Simulation summary

[DFT (LDA)] K2Li8TaNbO10 (P1): unit-cell volume = 226.1 Å³, number of formula units Z = 1
[SevenNet-0 (machine-learned potential)] cubic CuLaO3: cell volume V (Z = 1) = 58.07 Å³
[DFT (r2SCAN)] ThMgN2 (Pnma, #62): volume of the conventional unit cell = 222.2 Å³, number of atoms in the cell = 16, volume per atom = 13.89 Å³
[DFT (PBEsol)] PdTiGe (P6_3mc, #186): unit cell volume = 93.34 Å³, number of formula units Z = 2
[DFT (PBEsol)] CaHOAt (C2/m, #12): cell volume V = 344.0 Å³, number of atoms in the cell = 16
[SCAN] PtKCsF6 (F-43m, #216): cell volume (36 atoms) = 630.9 Å³
[SevenNet-l3i5 (machine-learned potential)] Hg2CuTi-type CoTi2Si: volume of the conventional unit cell = 218.8 Å³, number of atoms in the cell = 16, volume per atom = 13.68 Å³
[MACE-MPA-0 (machine-learned potential)] YScO3 (P3m1, #156): cell volume V (5 atoms) = 63.34 Å³